First-principles data

r²SCAN+SOC predicts that orthorhombic MnHfSe₃ (Ama2) has a MCA constant of 0.020 MJ/m³ and a magnetocrystalline anisotropy energy of 0.015 meV per magnetic atom.

r²SCAN predicts that trigonal KBaGaF₆ (P312) has a me* (∥ ab) of 0.57 m_0 and an electron effective mass along c of 0.56 m_0.

r²SCAN gives orthorhombic LaY₅Mg₆ (Cmmm) a lanthanum 5d occupation number per atom of 3.0, a normalized first moment of the occupied La 5d projected density of states about EF of -1.11 eV, a lanthanum 4f occupation number per atom of 0.1, a normalized first moment of the occupied La 4f projected density of states about EF of -0.56 eV, an yttrium 4d occupation number per atom of 2.4 and a normalized first moment of the occupied Y 4d projected density of states about EF of -1.04 eV.

r²SCAN predicts that monoclinic Na₂TlInBr₄ (P2/m) (remark: without LO-TO splitting) has a highest-frequency Γ mode without LO–TO splitting of 152 1/cm.